Calculations on La6BiAs3Te2 [C2/m] with r²SCAN+rVV10 yield an average net Bader charge per La atom of 1.60 e, an average net Bader charge per Bi atom of -1.55 e, an average net Bader charge per As atom of -1.78 e and an average net Bader charge per Te atom of -1.35 e. With DFT (r2SCAN), we obtain for Th2Hg3Sn3 [Pmmm] an average net Bader charge per Th atom of 1.62 e, an average net Bader charge per Hg atom of -0.60 e and an average net Bader charge per Sn atom of -0.48 e. With DFT (r2SCAN), we obtain for RhPdLa₂O₆ [C2/m] an average net Bader charge per La atom of 2.13 e, an average net Bader charge per Pd atom of 0.88 e, an average net Bader charge per Rh atom of 1.59 e and an average net Bader charge per O atom of -1.12 e. With DFT (r2SCAN), we obtain for Al₂AuHf [P4/mmm] an average net Bader charge per Hf atom of 1.21 e, an average net Bader charge per Au atom of -2.13 e and an average net Bader charge per Al atom of 0.46 e. Calculations on MgIr4Al3 [P4/mmm] with DFT (r2SCAN) yield an average net Bader charge per Mg atom of 1.63 e, an average net Bader charge per Ir atom of -2.10 e and an average net Bader charge per Al atom of 2.25 e. Calculations on NaVMoO6 [Cm] with DFT (r2SCAN) yield an average net Bader charge per Na atom of 0.90 e, an average net Bader charge per V atom of 2.28 e, an average net Bader charge per Mo atom of 2.82 e and an average net Bader charge per O atom of -1.00 e. With r²SCAN+rVV10, we obtain for C₁₅H₇NO₃S [P1̄] an average net Bader charge per C atom of 0.04 e, an average net Bader charge per O atom of -0.73 e, an average net Bader charge per N atom of 0.34 e and an average net Bader charge per S atom of 0.32 e. With DFT (r2SCAN), we obtain for Rh₄Ru [I4/m] an average net Bader charge per Ru atom of 0.21 e and an average net Bader charge per Rh atom of -0.05 e. With DFT (r2SCAN), we obtain for Sn₂CuPr [Cmcm] an average net Bader charge per Pr atom of 1.46 e, an average net Bader charge per Cu atom of -0.44 e and an average net Bader charge per Sn atom of -0.51 e. Calculations on Al₅RhCr [P4/mmm] with DFT (r2SCAN) yield an average net Bader charge per Cr atom of 0.16 e, an average net Bader charge per Rh atom of -4.14 e and an average net Bader charge per Al atom of 0.80 e. Calculations on RuMgF₆ [R3̄] with DFT (r2SCAN) yield an average net Bader charge per Mg atom of 1.81 e, an average net Bader charge per Ru atom of 2.27 e and an average net Bader charge per F atom of -0.68 e.